Calculated properties

crystal & space group & functional & remark & result \\
\hline
ScPb2BiO6 & Fm-3m & SevenNet-0 (machine-learned potential) & - & unit-cell volume 585.7 Å³; number of formula units Z 4 \\
Cs5Ge3 & P-4b2 & r2SCAN & - & unit-cell volume (64 atoms) 4254 Å³ \\
KNaZn2Sb2 & P-3m1 & LDA & - & unit-cell volume (6 atoms) 156.6 Å³ \\
V5FeRu2 & Cmmm & HSE12 & - & unit-cell volume (Z = 2) 201.0 Å³; volume per atom 12.57 Å³ \\
Cr2CSn & P6_3/mmc & r2SCAN & doubtful: the run may have ended in a false, metastable or unconverged electronic or spin state & unit-cell volume (8 atoms) 104.2 Å³; volume per atom 13.02 Å³ \\
CuIn & P3m1 & PBE+D3(BJ) & - & unit-cell volume 72.50 Å³; number of formula units Z 2 \\
Cs2GeBr4 & Cmcm & r2SCAN+rVV10 & - & unit-cell volume (Z = 4) 1074 Å³ \\
Hg3ZrTe2Br6 & C2/m & r2SCAN+rVV10 & - & unit-cell volume 781.0 Å³; number of formula units Z 2 \\